First-principles data

orthorhombic VAu (Cmmm)
functional: AM05
volume of the unit cell: 119.4 Å³
number of formula units Z: 4

trigonal Cs$_6$LaSc(AsO$_4$)$_4$ (P$\bar{3}$m1)
functional: r2SCAN
volume of the conventional unit cell: 535.4 Å³
number of atoms in the cell: 28
volume per atom: 19.12 Å³

monoclinic Ba$_3$Sr$_2$Ti$_5$O$_{15}$ (C2/m)
functional: HSEsol
cell volume: 599.5 Å³
number of formula units Z: 2

L12 scandium trialuminide (Pm$\bar{3}$m)
functional: RPBE
cell volume: 70.84 Å³
number of atoms in the cell: 4
volume per atom: 17.71 Å³

triclinic Mg$_2$Zn$_2$S$_2$SeTe (P1)
functional: PET-OMat-S (machine-learned potential)
unit cell volume: 397.6 Å³
number of atoms in the cell: 16

cubic PdTe$_2$ (palladium ditelluride) (Pa$\bar{3}$)
functional: r2SCAN
unit cell volume (Z = 4): 296.6 Å³

triclinic Zr$_2$SnSiO$_8$ (P$\bar{1}$)
functional: MACE-MPA-0 (machine-learned potential)
cell volume: 140.0 Å³
number of formula units Z: 1

tetragonal SrAu$_3$Ge (P4/nmm)
functional: r2SCAN
unit-cell volume (10 atoms): 221.3 Å³
volume per atom: 22.13 Å³

orthorhombic LaMoO$_3$ (Pnma)
functional: HSE06
unit-cell volume (20 atoms): 262.6 Å³

monoclinic Lu$_2$SnTe$_4$ (P2/c)
functional: r²SCAN+rVV10
unit cell volume: 453.2 Å³
number of formula units Z: 2

MgLaPd2Ge (I-4m2)
functional: TM
unit cell volume: 199.7 Å³
number of atoms in the cell: 10

Cu2InCoSe4 (I-42m)
functional: r2SCAN
conventional cell volume (Z = 2): 358.9 Å³

orthorhombic AlPSe$_4$ (I222)
functional: r²SCAN+rVV10
volume of the conventional unit cell: 335.2 Å³
number of formula units Z: 2

orthorhombic SiTeSe (I2$_1$2$_1$2$_1$)
functional: r²SCAN+rVV10
cell volume V: 353.8 Å³
number of atoms in the cell: 12
volume per atom: 29.48 Å³

orthorhombic Cr$_3$Ru (Immm)
functional: r2SCAN
cell volume V (Z = 2): 95.90 Å³

tetragonal LiMnPO$_4$ (LMP) (I$\bar{4}$)
functional: r²SCAN+U
conventional cell volume (14 atoms): 175.3 Å³
volume per atom: 12.52 Å³

hexagonal Na3Sb (P63/mmc)
functional: PBEsol
unit-cell volume (8 atoms): 229.8 Å³

rhombohedral LiCNS (R3m)
functional: PBEsol
cell volume (hexagonal axes, Z = 3): 244.4 Å³
volume per atom: 20.36 Å³

trigonal CuNiO$_2$ (P3$_1$21)
functional: r2SCAN
cell volume: 112.0 Å³
number of atoms in the cell: 12
volume per atom: 9.330 Å³

GaSI (Pca21)
functional: r²SCAN+rVV10
unit-cell volume: 363.5 Å³
number of formula units Z: 4
volume per atom: 30.29 Å³

CaPb2Sn3Te6 (C2/m)
functional: r²SCAN+rVV10
volume of the conventional unit cell: 787.0 Å³
number of formula units Z: 2

trigonal Sn$_3$C$_2$Ge (P3m1)
functional: r2SCAN
volume of the conventional unit cell: 119.0 Å³
number of formula units Z: 1
volume per atom: 19.84 Å³

monoclinic Cu$_3$Al$_2$InSe$_6$ (C2)
functional: PET-OMat-S+D3(BJ) (machine-learned potential)
volume of the conventional unit cell (Z = 2): 498.8 Å³

tetragonal RbCsTe (P4/nmm)
functional: SevenNet-0 (machine-learned potential)
volume of the unit cell (Z = 2): 323.2 Å³